Q: What does r2SCAN+SOC give for IrSb3 (space group Im-3) (remark: The undoped crystal's own electrons and holes change the coefficient by 10 μV/K or more up to 10¹⁸ per cm³ at 600 K and up to 10¹⁸ at 900 K, and the second set's often at heavier doping and lower temperature too. Those values hang on the gap, and on giving electrons and holes the same relaxation time. HSE06 gives these bands a gap of 0.70 eV)?
A: The S (undoped, τ ∝ 1/DOS, 300 K) is 598 μV/K, the S (undoped, τ ∝ 1/DOS, 600 K) is 307 μV/K and the S (undoped, τ ∝ 1/DOS, 900 K) is 196 μV/K.

Task: estimate the r2SCAN result for Cu2La (space group I4_1/amd, No. 141).
Answer: unscreened Drude plasma frequency ħω_p 4.01 eV, lowest bare plasma energy over all polarisations 3.91 eV, ħω of the lowest plasmon 11.69 eV, localized surface plasmon resonance quality factor −ε1/ε2 at 633 nm 0.86, fraction of incident sunlight absorbed by an opaque specimen 35 % and luminous transmittance T_lum for a 10 nm thin film 38 %